compound  space group  system  method  result
BaCaSe₂  P4/mmm  -  PBEsol  average linear CTE at 300 K 17.71 10⁻⁶/K; mean Gruneisen parameter ⟨γ⟩ (300 K) 1.817; molar heat capacity at constant pressure and 300 K 100.00 J/(mol K); S(298.15 K) 172.04 J/(mol K)
MgHgS2  Cm  -  r2SCAN  heat capacity at 50 K and constant volume 30.4 J/(mol K); heat capacity at 100 K and constant volume 55.2 J/(mol K); heat capacity at 200 K and constant volume 82.0 J/(mol K); heat capacity at 298 K and constant volume 90.8 J/(mol K); heat capacity at 600 K and constant volume 97.2 J/(mol K); heat capacity at 1000 K and constant volume 98.8 J/(mol K)
CuSn₂As₃  Cc  -  r²SCAN, quasi-harmonic to first order, at constant pressure, with the electrons' part, if any  r2SCAN-calculated heat capacity Cp at 300 K 143.4 J/(mol K)
(1 1 0) TiVWMn surface  F4̄3m  4.2 Å thick layer  PBEsol+DMFT  γel 15.316 mJ/(mol K²)
Ca2Pt2Ge  Fdd2  -  r2SCAN  energy above the convex hull 10 meV per atom; atomization energy per atom 4.90 eV/atom; total DOS at the Fermi energy 0.35 per eV per atom; Sommerfeld parameter γ from the bare DOS at EF 4.10 mJ/(mol K²); volumetric mass density 8.45 g/cc; ΔEf with SOC -0.997 eV/atom
Nb2PdGa3  P63/mmc  -  r2SCAN  energy above the convex hull 0.0 meV per atom; atomization energy per atom 4.75 eV/atom; total DOS at the Fermi energy 0.27 per eV per atom; Sommerfeld parameter γ from the bare DOS at EF 3.84 mJ/(mol K²); volumetric mass density 9.00 g/cc
TiCoGeSi  Pmn21  (100) surface, 5.7 Å film  PBEsol+DMFT  γel 9.560 mJ/(mol K²)
Rb₂In₇Bi  P4̄m2  -  r2SCAN  energy above the convex hull 21 meV per atom; atomization energy per atom 2.30 eV/atom; total DOS at the Fermi energy 0.40 per eV per atom; Sommerfeld parameter γ from the bare DOS at EF 9.5 mJ/(mol K²); volumetric mass density 6.08 g/cc; ΔEf with SOC -0.242 eV/atom
TiAg5  Cmmm  -  PBEsol+DMFT  γel 27.510 mJ/(mol K²)
MgZr  Pmmn  -  r2SCAN  energy above the convex hull 35 meV per atom; atomization energy per atom 3.69 eV/atom; total DOS at the Fermi energy 0.69 per eV per atom; Sommerfeld parameter γ from the bare DOS at EF 3.26 mJ/(mol K²); volumetric mass density 4.17 g/cc
Ge₂TiNbO₆  R3  -  PBEsol+DMFT  γel 19.36 mJ/(mol K²)
Au₆SiBi₂  Fm3̄m  -  r2SCAN  energy above the convex hull 104 meV per atom; atomization energy per atom 3.22 eV/atom; total DOS at the Fermi energy 0.37 per eV per atom; Sommerfeld parameter γ from the bare DOS at EF 7.74 mJ/(mol K²); volumetric mass density 14.61 g/cc; ΔEf with SOC 0.121 eV/atom
KRuO₃  Pm3̄m  -  PBEsol+DMFT  γel 13.670 mJ/(mol K²)
TiCr₅Ga₂  P4̄m2  -  r2SCAN  heat capacity at 50 K and constant volume 35.2 J/(mol K); heat capacity at 100 K and constant volume 112.0 J/(mol K); heat capacity at 200 K and constant volume 169.6 J/(mol K); heat capacity at 298 K and constant volume 185.6 J/(mol K); heat capacity at 600 K and constant volume 196.0 J/(mol K); heat capacity at 1000 K and constant volume 198.4 J/(mol K)
CeMgNi₄  F4̄3m  -  r2SCAN  heat capacity at 50 K and constant volume 37.8 J/(mol K); heat capacity at 100 K and constant volume 90.6 J/(mol K); heat capacity at 200 K and constant volume 129.6 J/(mol K); heat capacity at 298 K and constant volume 139.8 J/(mol K); heat capacity at 600 K and constant volume 147.0 J/(mol K); heat capacity at 1000 K and constant volume 148.8 J/(mol K)
LiCe₂Ir₄Si₃  P4̄m2  -  r2SCAN  energy above the convex hull 0.0 meV per atom; atomization energy per atom 6.21 eV/atom; total DOS at the Fermi energy 0.98 per eV per atom; Sommerfeld parameter γ from the bare DOS at EF 23.2 mJ/(mol K²); volumetric mass density 11.15 g/cc; ΔEf with SOC -0.997 eV/atom